DFT results

Sr2AuCuAs2 [P-6m2] was studied in DFT (PBEsol), where its stiffness matrix element C44 equals 33.16 GPa, its νH equals 0.256, its polycrystalline longitudinal sound velocity equals 3.998 km/s, its aggregate shear-wave velocity VS equals 2.291 km/s and its Debye temperature from elastic wave velocities equals 266.4 K.

Within DFT (r2SCAN), hexagonal-diamond germanium [P63/mmc] is found to have a stiffness matrix element C44 of 45.74 GPa, a νH of 0.195, a polycrystalline longitudinal sound velocity of 5.227 km/s, an aggregate shear-wave velocity VS of 3.216 km/s and a Debye temperature from elastic wave velocities of 372.4 K. In the lab, Ge (Fd-3m) shows a longitudinal speed of sound of 5.41 km/s and a Debye temperature of 362 K (value at 0 K). In the lab, Ge (cubic, Fd-3m) shows a Poisson's ratio of 0.278 and a transverse speed of sound of 3.207 km/s (0 K).

Within PET-OMat-S (machine-learned potential), BaIn4GeSi2 [P4/mmm] (remark: doubtful: it relaxed to a cell whose proportions differ from the given one's by over 8%) is found to have a stiffness matrix element C44 of 5.61 GPa and a νH of 0.405.

Within SevenNet-l3i5 (machine-learned potential), BaAuSn2Ge [I4mm] is found to have a stiffness matrix element C44 of 9.83 GPa, a highest zone-center phonon frequency of the computed cell of 150.5 cm^-1, an enthalpy of mixing ΔH_mix from the I4mm end members BaAuSn3 and BaAuGe3 of 5.205 meV per atom, a νH of 0.420, a polycrystalline longitudinal sound velocity of 2.792 km/s and an aggregate shear-wave velocity VS of 1.035 km/s.

Within MACE-MPA-0 (machine-learned potential), CaCoAlSi2 [I-4m2] is found to have a stiffness matrix element C44 of 71.52 GPa, a νH of 0.266, a polycrystalline longitudinal sound velocity of 7.178 km/s, an aggregate shear-wave velocity VS of 4.053 km/s and a Debye temperature from elastic wave velocities of 529.3 K.

Al3GaS4F4 [P3m1] was studied in PET-MAD-S 1.6+D3(BJ) (machine-learned potential), where its stiffness matrix element C44 equals 15.03 GPa, its highest zone-center phonon frequency of the computed cell equals 822.9 cm^-1, its enthalpy of mixing ΔH_mix from the P3m1 end members GaSF and AlSF equals -1.454 meV per atom and its νH equals 0.256.

Within SevenNet-0 (machine-learned potential), Sr6CSCl6 [P4/mmm] is found to have a stiffness matrix element C44 of 12.23 GPa, a νH of 0.288, a polycrystalline longitudinal sound velocity of 4.527 km/s, an aggregate shear-wave velocity VS of 2.470 km/s and a Debye temperature from elastic wave velocities of 265.1 K.

FeGa4In [I4/mcm] was studied in PET-OMat-S (machine-learned potential), where its stiffness matrix element C44 equals 25.22 GPa, its highest zone-center phonon frequency of the computed cell equals 267.7 cm^-1, its νH equals 0.303, its polycrystalline longitudinal sound velocity equals 4.183 km/s, its aggregate shear-wave velocity VS equals 2.225 km/s and its Debye temperature from elastic wave velocities equals 283.9 K.

Within PET-OMat-S (machine-learned potential), Zn7HgSe7Te [P3m1] is found to have a stiffness matrix element C44 of 20.25 GPa, a νH of 0.302, a polycrystalline longitudinal sound velocity of 3.850 km/s, an aggregate shear-wave velocity VS of 2.049 km/s and a Debye temperature from elastic wave velocities of 232.5 K.

YAgF4 [P4/mmm] was studied in PET-MAD-S 1.6 (machine-learned potential), where its stiffness matrix element C44 equals 25.68 GPa, its νH equals 0.315, its polycrystalline longitudinal sound velocity equals 5.061 km/s, its aggregate shear-wave velocity VS equals 2.632 km/s and its Debye temperature from elastic wave velocities equals 362.8 K.

BaPdAs [P-6m2] was studied in PET-MAD-S 1.6 (machine-learned potential), where its stiffness matrix element C44 equals 25.82 GPa, its νH equals 0.326, its polycrystalline longitudinal sound velocity equals 3.779 km/s, its aggregate shear-wave velocity VS equals 1.921 km/s and its Debye temperature from elastic wave velocities equals 215.9 K.

Within DFT (PBEsol), In5AlP4Sb2 [P3m1] (on the lattice of In5AlAs4Sb2) is found to have a stiffness matrix element C44 of 23.56 GPa, a νH of 0.237, a polycrystalline longitudinal sound velocity of 4.088 km/s, an aggregate shear-wave velocity VS of 2.401 km/s and a Debye temperature from elastic wave velocities of 257.0 K.

SrRu2GeP [I4mm] was studied in PET-MAD-S 1.6 (machine-learned potential), where its stiffness matrix element C44 equals 51.65 GPa and its νH equals 0.199.

V3Mn2Al2 [R-3m] was studied in PET-OMat-S (machine-learned potential), where its stiffness matrix element C44 equals 71.36 GPa, its νH equals 0.274, its polycrystalline longitudinal sound velocity equals 6.837 km/s, its aggregate shear-wave velocity VS equals 3.816 km/s and its Debye temperature from elastic wave velocities equals 538.5 K.

ScMg3AlO6 [R3m] was studied in MACE-MPA-0 (machine-learned potential), where its stiffness matrix element C44 equals 57.79 GPa, its νH equals 0.322, its polycrystalline longitudinal sound velocity equals 8.424 km/s, its aggregate shear-wave velocity VS equals 4.315 km/s and its Debye temperature from elastic wave velocities equals 635.7 K.

AgIn3As2S2 [P-4m2] was studied in optPBE-vdW, where its stiffness matrix element C44 equals 21.76 GPa, its νH equals 0.339, its polycrystalline longitudinal sound velocity equals 3.799 km/s, its aggregate shear-wave velocity VS equals 1.876 km/s and its Debye temperature from elastic wave velocities equals 206.9 K.

AgIn3P2Se2 [P-4m2] was studied in DFT (PBEsol), where its stiffness matrix element C44 equals 26.08 GPa, its νH equals 0.343, its polycrystalline longitudinal sound velocity equals 4.063 km/s, its aggregate shear-wave velocity VS equals 1.984 km/s and its Debye temperature from elastic wave velocities equals 223.0 K.

Within DFT (PBEsol), KUF6 [R-3] is found to have a stiffness matrix element C44 of 4.36 GPa, a largest on-site spin moment of 1.068 μB, a νH of 0.279, a polycrystalline longitudinal sound velocity of 2.163 km/s, an aggregate shear-wave velocity VS of 1.198 km/s and a Debye temperature from elastic wave velocities of 156.4 K.

Within PET-MAD-S 1.6 (machine-learned potential), MgLi2SnSe4 [I-4] is found to have a stiffness matrix element C44 of 22.40 GPa, a νH of 0.301, a polycrystalline longitudinal sound velocity of 3.706 km/s, an aggregate shear-wave velocity VS of 1.978 km/s and a Debye temperature from elastic wave velocities of 222.6 K.

HgInSbSe [R3m] was studied in DFT (PBEsol), where its stiffness matrix element C44 equals 15.99 GPa, its νH equals 0.327, its polycrystalline longitudinal sound velocity equals 3.172 km/s, its aggregate shear-wave velocity VS equals 1.609 km/s and its Debye temperature from elastic wave velocities equals 169.2 K.

Ca2Co3Zn [R-3m] was studied in MACE-MPA-0 (machine-learned potential), where its stiffness matrix element C44 equals 30.83 GPa, its νH equals 0.302, its polycrystalline longitudinal sound velocity equals 4.803 km/s, its aggregate shear-wave velocity VS equals 2.557 km/s and its Debye temperature from elastic wave velocities equals 333.9 K.

SrAuS2 [R-3m] was studied in DFT (PBEsol) (remark: doubtful: the cell's symmetry or starting geometry may have kept it from a lower structure), where its stiffness matrix element C44 equals -1.89 GPa.

Sc3In [Pm-3m] was studied in vdW-DF2, where its stiffness matrix element C44 equals 33.64 GPa, its νH equals 0.288, its polycrystalline longitudinal sound velocity equals 4.724 km/s, its aggregate shear-wave velocity VS equals 2.577 km/s and its Debye temperature from elastic wave velocities equals 296.7 K. Experiment gives Sc3In (P63/mmc) a Debye temperature of 343 K (from elastic constants, sound velocity).

Within PET-MAD-S 1.6 (machine-learned potential), Ba2MgS3 [P-3m1] is found to have a stiffness matrix element C44 of 34.43 GPa, a νH of 0.303, a polycrystalline longitudinal sound velocity of 4.601 km/s, an aggregate shear-wave velocity VS of 2.444 km/s and a Debye temperature from elastic wave velocities of 270.1 K.

Within MACE-MPA-0 (machine-learned potential), Ba2FePbO6 [P4/mmm] is found to have a stiffness matrix element C44 of 53.67 GPa, a νH of 0.267, a polycrystalline longitudinal sound velocity of 5.061 km/s, an aggregate shear-wave velocity VS of 2.856 km/s and a Debye temperature from elastic wave velocities of 385.4 K.

SrMgZnGa2 [I-4m2] was studied in MACE-MPA-0 (machine-learned potential), where its stiffness matrix element C44 equals 33.96 GPa, its νH equals 0.247, its polycrystalline longitudinal sound velocity equals 4.080 km/s, its aggregate shear-wave velocity VS equals 2.365 km/s and its Debye temperature from elastic wave velocities equals 275.6 K.

Within MACE-MPA-0 (machine-learned potential), Ca6Sn2O [P-3m1] is found to have a stiffness matrix element C44 of 19.39 GPa, a νH of 0.233, a polycrystalline longitudinal sound velocity of 4.587 km/s, an aggregate shear-wave velocity VS of 2.708 km/s and a Debye temperature from elastic wave velocities of 299.0 K.

Within SevenNet-0 (machine-learned potential), Cs2O (dicesium oxide) [R-3m] (on the lattice of Rb2O) is found to have a stiffness matrix element C44 of 2.34 GPa, a νH of 0.348, a polycrystalline longitudinal sound velocity of 2.191 km/s, an aggregate shear-wave velocity VS of 1.057 km/s and a Debye temperature from elastic wave velocities of 109.9 K.

Within EAM (force field), WCuAl [P3112] is found to have a stiffness matrix element C44 of 30.93 GPa, a νH of 0.383, a polycrystalline longitudinal sound velocity of 4.106 km/s, an aggregate shear-wave velocity VS of 1.787 km/s and a Debye temperature from elastic wave velocities of 240.8 K.

Within MACE-MPA-0 (machine-learned potential), Mn2Ir3Zn [P4/mmm] (remark: not the ground state) is found to have a stiffness matrix element C44 of 125.1 GPa, a νH of 0.303, a polycrystalline longitudinal sound velocity of 4.516 km/s, an aggregate shear-wave velocity VS of 2.401 km/s and a Debye temperature from elastic wave velocities of 333.1 K.

Within DFT (PBEsol), YSc4AlN6 [P-3m1] is found to have a stiffness matrix element C44 of 143.6 GPa, a νH of 0.218, a polycrystalline longitudinal sound velocity of 9.237 km/s, an aggregate shear-wave velocity VS of 5.547 km/s and a Debye temperature from elastic wave velocities of 816.1 K.

MnFe5Pt2 [I4/mmm] was studied in PET-OMat-S (machine-learned potential), where its stiffness matrix element C44 equals 83.26 GPa, its νH equals 0.310, its polycrystalline longitudinal sound velocity equals 4.008 km/s, its aggregate shear-wave velocity VS equals 2.104 km/s and its Debye temperature from elastic wave velocities equals 297.8 K.